Computed values

SevenNet-0 (machine-learned potential) run on ordered In0.25Ga0.5Al0.25Sb0.5As0.5 (space group Cm, no. 8) finished: elastic Debye temperature θ_D = 210.0 K
r²SCAN run on Al3 Cu3 Sc2 Zr1 (space group Amm2, no. 38) finished: worst-axis ρ_0λ = 33.0 ×10⁻¹⁶ Ω m²
GW (G0W0 from r2SCAN) run on monoclinic barium bismuth oxide (space group C2/m, no. 12) finished: calculated energy gap = 0.80 eV
r²SCAN run on Au2 Cu2 Pd1 Zn2 (space group C2/m, no. 12) finished: magnitude of e²qQ/h at the Cu site = 11.4 MHz, Cu NQR frequency ν_NQR (highest line) = 5.74 MHz, V_zz at the Zn nucleus = 1.25 ×10²¹ V/m², asymmetry parameter η of the Zn EFG tensor = 0.88, magnitude of e²qQ/h at the Zn site = 3.68 MHz, Zn NQR frequency ν_NQR (highest line) = 0.993 MHz
r²SCAN run on Au1 Mn4 Zr5 (space group P4/mmm, no. 123) finished: elastic tensor component C11 = 154 GPa, elastic tensor component C12 = 39.3 GPa, elastic tensor component C13 = 79.0 GPa, elastic tensor component C33 = 115 GPa, elastic tensor component C44 = 64.3 GPa, elastic tensor component C66 = 33.9 GPa
r²SCAN run on Ni1 Sc6 Sn2 (space group P-62m, no. 189) finished: V_zz at the Ni nucleus = 7.37 ×10²¹ V/m², asymmetry parameter η of the Ni EFG tensor = 0.00, magnitude of e²qQ/h at the Ni site = 28.9 MHz, Ni NQR frequency ν_NQR (highest line) = 14.4 MHz, V_zz at the Sn nucleus = 16.3 ×10²¹ V/m², asymmetry parameter η of the Sn EFG tensor = 0.00
r2SCAN+rVV10 and r2SCAN run on stannic sulfide (space group R-3m, no. 166) finished: frequency of the strongest IR mode = 209 cm⁻¹, maximum IR mode intensity = 1111 km/mol, combined IR intensity of all vibrational modes = 1184 km/mol, highest infrared-active longitudinal optical mode frequency = 359 cm⁻¹
HSE06+SOC run on TeSe4 (space group Cc), holes finished: Seebeck coefficient (1e+18 cm⁻³ doping, 300 K) = 553 uV/K, Seebeck coefficient (1e+19 cm⁻³ doping, 300 K) = 355 uV/K, Seebeck coefficient (1e+20 cm⁻³ doping, 300 K) = 163 uV/K, Seebeck coefficient (1e+21 cm⁻³ doping, 300 K) = 26 uV/K
r²SCAN run on NiPt2Cu (space group R-3m) finished: magnitude of the spin contribution to the nickel magnetic moment in the presence of SOC = 1.02 Bohr magnetons, magnitude of the spin contribution to the platinum magnetic moment in the presence of SOC = 0.15 Bohr magnetons, net spin moment μ_S from a spin-orbit calculation = 1.25 μB per formula unit
r²SCAN run on Ni1 Ru1 V2 (space group P4/mmm, no. 123) finished: incompressibility = 218 GPa
dielectric-dependent PBE0 run on amorphous Zr0.7Si0.3O1.71N0.19 on GaN (remark: a learned potential made the glass) finished: calculated dielectric film band gap (E_g) = 5.682 eV
r2SCAN with HSE06 band edges run on BiScO3 (space group R3c), interstitial O (remark: further charges may be stable) finished: ε(0/2-) − E_v = 1.55 eV, E_c − ε(0/2-) = 2.73 eV